First-principles data

| formula | symmetry | functional | result |
|---|---|---|---|
| TiMo2Si2C5 | R3m, no. 160 | PBEsol | volume of the conventional unit cell (hexagonal axes) 349.4 Å³; number of atoms in the cell 30 |
| LaCe2Pd4Ge2Si2 | Immm, no. 71 | r2SCAN | cell volume V (22 atoms) 450.6 Å³; volume per atom 20.48 Å³ |
| AgZnSeH | R-3m, no. 166 | PBEsol | unit cell volume (hexagonal axes) 383.3 Å³; number of formula units Z 6 |
| Ca2La2AlGaS8 | Pm, no. 6 | r2SCAN | unit cell volume (14 atoms) 330.0 Å³; volume per atom 23.57 Å³ |
| Al4SbBi3 | P-43m, no. 215 | HSE06 | volume of the unit cell (Z = 1) 250.6 Å³ |
| Ru4Nb3C6 | R-3m | PBEsol | volume of the unit cell (hexagonal axes, 39 atoms) 438.6 Å³ |
| CdZnS2 | P3m1, no. 156 | PBEsol | cell volume V 87.84 Å³; number of formula units Z 1 |
| AlCrCl6 | R3, no. 146 | r2SCAN+U | volume of the unit cell (hexagonal axes) 564.7 Å³; number of formula units Z 3 |